First-principles data

compound	space group	case	functional	remark	result
monoclinic Gd(C2O4)Cl·3H2O	P21/c, #14	-	r2SCAN+rVV10	-	elastic constant C44 23.7 GPa; elastic constant C55 17.2 GPa; elastic constant C66 18.5 GPa; elastic constant C15 4.1 GPa; elastic constant C25 0.7 GPa; elastic constant C35 13.5 GPa
Zr2Se	P63/mmc	-	PBEsol	-	lowest zone-center optical phonon frequency (negative if imaginary) 78.57 cm-1
rhombohedral Ba2CaB6O12	R-3, #148	-	r²SCAN	-	n-type DOS effective mass 0.58 mₑ; conduction-band effective DOS at 300 K 1.1e+19 per cm³; CB1–CB2 separation 1.17 eV; m_h 3.2 mₑ; hole density-of-states effective mass 9.6 mₑ; effective DOS N_v (T = 300 K) 7.4e+20 per cm³
trigonal Al7Si8	P-3, #147	non-spin-polarized	r²SCAN	-	ρ 2.50 g/cm³; cohesive energy (E_coh) 4.05 eV/atom; electronic density of states at the Fermi level N(E_F) 0.234 per eV per atom
YbZn2As2	P-3m1	-	r2SCAN + spin-orbit coupling	The undoped crystal's own electrons and holes change the coefficient by 10 μV/K or more up to 10²¹ per cm³ at 300 K, up to 10²¹ at 600 K and up to 10²¹ at 900 K, and the second set's often at heavier doping and lower temperature too. Those values, of which some even have their sign reversed, hang on the overlap, and on giving electrons and holes the same relaxation time. r2SCAN can close a real gap. HSE06 gives these bands a gap of 0.55 eV; The holes are so heavy that they may hop rather than move in bands, which the calculation assumes	300 K thermoelectric power (TEP) without doping -50 uV/K; 600 K thermoelectric power (TEP) without doping -73 uV/K; 900 K thermoelectric power (TEP) without doping -82 uV/K
a-Ti0.47Zr0.27Al0.26	-	-	r²SCAN	a learned potential made the glass; some cells are partly ordered	mass density 4.85 g/cm³
triclinic PdGaF6	P-1, #2	-	r2SCAN and HSE06	-	ω_LO,max 652 cm-1
triclinic ZnMn2GaO6	P1, #1	-	r2SCAN+U	-	Pugh ratio (K/G) 2.42; speed of longitudinal sound waves 7.35 km/s; transverse wave speed c_T 3.79 km/s; average acoustic velocity 4.25 km/s; Debye temperature 590 K; minimal lattice thermal conductivity (k_min) 1.8 W/(m·K)